First-principles data

N-type carriers in RhPS4 in P-1, No. 2 was studied in r²SCAN+SOC (remark: The undoped crystal's own electrons and holes change the coefficient by 10 μV/K or more up to 10¹⁸ per cm³ at 900 K, and the second set's often at heavier doping and lower temperature too. Those values hang on the gap, and on giving electrons and holes the same relaxation time. r2SCAN usually makes a gap too narrow. HSE06 gives these bands a gap of 2.11 eV), where its 300 K Seebeck coefficient when doped to 1e+18 carriers per cubic centimeter equals -615 uV/K, its 300 K Seebeck coefficient when doped to 1e+19 carriers per cubic centimeter equals -417 uV/K, its 300 K Seebeck coefficient when doped to 1e+20 carriers per cubic centimeter equals -229 uV/K and its 300 K Seebeck coefficient when doped to 1e+21 carriers per cubic centimeter equals -79 uV/K.
ordered In0.4Al0.6P in C2, No. 5 was studied in MACE-MPA-0 (machine-learned potential), where its compression modulus equals 89 GPa.
Within r2SCAN meta-GGA, Sc6Ge2PS3 in C2/m is found to have an absorption cross section per particle volume (C_abs/V) for a small sphere immersed in water, 400 to 700 nm of 17 μm²/μm³ and an absorption cross section per particle volume (C_abs/V) for a small sphere immersed in water, 700 to 1350 nm of 6.7 μm²/μm³.
Within BEEF-vdW, C4H4N8 in P2_1/c, No. 14 (1.5 GPa) is found to have a theoretical bandgap of 2.3 eV.
Al-site Mg (Mg_{Al}) in Al4B6O15 in R3, No. 146 (at (0, 0, 0) on Wyckoff site 3a, growth optimized to form this defect) was studied in r²SCAN with HSE06 band edges (remark: further charges may be stable), where its formation energy in the 0 charge state with the Fermi level at the valence band maximum equals 1.90 eV and its formation energy in the -1 charge state with the Fermi level at the valence band maximum equals 3.79 eV.
Pn-3m SiC2N4(111) on P63/mmc Sc2O2S(0001) was studied in r²SCAN+rVV10 with HSE06 band edges, where its valence band offset (SiC2N4 relative to Sc2O2S) equals -0.60 eV and its conduction band offset (SiC2N4 relative to Sc2O2S) equals 1.72 eV.
Within GW (G0W0@r²SCAN), Se2I in C2/m, No. 12 is found to have a theoretical minimum direct energy gap of 1.486 eV.
RhCoTiSc in P4mm, No. 99 was studied in r2SCAN meta-GGA, where its reflectivity (450 nm) equals 49 %, its reflectivity (550 nm) equals 46 %, its reflectivity (633 nm) equals 46 % and its reflectivity (650 nm) equals 46 %.
cubic spinel In5CuS8(210) was studied in r²SCAN+rVV10, where its γ_surf equals 0.6 J/m2.
MnNi3Co in I4mm was studied in MEAM (force field), where its lowest zone-centre optic mode frequency (negative when imaginary) equals 165.1 cm⁻¹.
Within HSE06 hybrid DFT, IrPt2 in C2/m is found to have an electronic density of states near the Fermi level (within about 0.4 eV) of 1.035 states/eV per atom.
Within GGA-PBEsol, GaPSSe3 in P1, No. 1 is found to have a transverse wave speed cT in a polycrystalline solid of 1.882 km/s and an elastic-constant Debye temperature TD of 213.4 K.
Within r2SCAN meta-GGA, CrW4V3 in P4/mmm, No. 123 is found to have an interband ε2 averaged over 800–2500 nm of 33.
CoPt (101) deposited on KO (110) was studied in r²SCAN+rVV10, where its shortest distance across the interface equals 1.92 Å and its interface dipole equals 3.47 eV.
AuRu2Y3 in P4/mmm, No. 123 was studied in r2SCAN meta-GGA, where its lowest zone-centre optic mode frequency (negative when imaginary) equals 59.03 cm⁻¹.
Within r²SCAN+rVV10 with HSE06 band edges, the TiC (100)/MgSe2 (100) contact (remark: this method failed a lab check: a barrier's change between two metals on one substrate) is found to have a Schottky barrier height for electrons of 1.93 eV and a Schottky barrier height for holes of 0.73 eV.
When Cu3Si (phase not stated) is measured, the formation enthalpy is -13.6 kJ/mol, or -0.0352 eV/atom. Within r2SCAN meta-GGA, Cu3Si in P63/mmc is found to have an E_form of -0.1 eV/atom.
Within PET-OMAD-S (machine-learned potential), Zn2Cu2LaBa in P-3m1, No. 164 (remark: doubtful: it relaxed to a cell whose proportions differ from the given one's by over 8%) is found to have an average volume per atom of 23 Å³/atom.
Within DFT-LDA, a sheet of In3Se4 in R-3m (1 layer) is found to have a cleavage energy of 0.2 J/m2.
scheelite-type SrMoO4 in I41/a was studied in evGW0@r²SCAN, where its theoretical maximum gap around the Fermi energy equals 6.338 eV and its theoretical energy separation between the highest filled and lowest empty states equals 6.338 eV.
RhMo2Nb2Ta in I4mm, No. 107 (4 GPa) was studied in r2SCAN meta-GGA, where its lowest zone-centre optic mode frequency (negative when imaginary) equals 73.39 cm⁻¹.
Within HSE06+D3, a two-dimensional structure of ordered HfS1.5Se0.5 in P2_1/m, No. 11 (layer number N = 1) is found to have a cleavage energy of 0.2 J/m2.
The complex formed by Si-site Mg and Si-site Mg (Mg_{Si}–Mg_{Si}) in β-trisilicon tetranitride in P6_3/m, No. 176 was studied in HSE06 hybrid DFT (remark: the host may rearrange around Mg_Si–Mg_Si(-1)), where its charge-state transition level (−/2−) referenced to the VBM equals 1.52 eV and its charge-state transition level (−/2−) under the CBM equals 4.26 eV.
cubic VBaO3 was studied in PBEsol+DMFT at 600 K, where its share of the density of states projected onto magnetic ions at the poorer gap edge in dynamical mean-field theory (0 if there is no gap or a wide band sets it) equals 0.00 %.
Within the RPA on two polymorphs, cubic zirconium oxide sulfide is found to have a RPA correction to ΔE relative to the starting polymorph of 0.0 meV/atom and a RPA energy relative to the starting structure of 0.0 meV/atom.
Within HSE06 hybrid DFT, C-site Al (Al_{C}) in Si2CN4 in Aea2, No. 41 (remark: further charges may be stable) is found to have a charge-state transition level (2+/+) referenced to the VBM of 0.82 eV, a charge-state transition level (2+/+) under the CBM of 4.97 eV, a charge-state transition level (+/0) referenced to the VBM of 1.37 eV, a charge-state transition level (+/0) under the CBM of 4.42 eV, a charge-state transition level (0/−) referenced to the VBM of 2.15 eV and a charge-state transition level (0/−) under the CBM of 3.64 eV.
Sb33Te35Se32 glass (at.%) was studied in r²SCAN+rVV10 (remark: a learned potential made the glass), where its high-frequency dielectric constant ε∞ equals 15.6 and its ε_static equals 41.6.
Within r2SCAN meta-GGA, SmRh in Pm-3m is found to have a free-carrier plasma energy without interband screening of 4.22 eV, a ħω of the lowest plasmon of 11.40 eV, a quasi-static Q_LSPR (−ε1/ε2) at 633 nm of 0.19, a solar-weighted absorptance of an optically thick sample of 42 %, a fraction of daylight transmitted by a 10-nm-thick film of 37 % and an interband ε2 averaged over 800–2500 nm of 35.
Within HSE06+SOC, holes in LaSb3O9 in Cmcm is found to have a 300 K Seebeck coefficient when doped to 1e+18 carriers per cubic centimeter of 637 uV/K, a 300 K Seebeck coefficient when doped to 1e+19 carriers per cubic centimeter of 439 uV/K, a 300 K Seebeck coefficient when doped to 1e+20 carriers per cubic centimeter of 243 uV/K and a 300 K Seebeck coefficient when doped to 1e+21 carriers per cubic centimeter of 65 uV/K.
Within DD-r²SCANH, RhHfAs in F-43m, No. 216 (lattice parameters set to TiRhAs values) is found to have a theoretical minimum direct energy gap of 1.844 eV.
Within r2SCAN meta-GGA, LiRbGeF6 in P312, No. 149 is found to have a lowest zone-centre optic mode frequency (negative when imaginary) of 66.21 cm⁻¹, an average high-frequency dielectric constant of 1.866, a zero-frequency electronic refractive index (directional average) of 1.366 and a birefringence (ne − no) of -0.003.
Within HSE06 hybrid DFT, La-site Ir (Ir_{La}) in O60La40 glass (mean across sites) (remark: this method missed its lab check; a learned potential made the glass; only 2 of 4 sites gave a value) is found to have a vertical defect level above Ev, charge state 0 to -1 of 3.65 eV and a vertical transition level (0 → -1), depth below the conduction band minimum of 1.22 eV.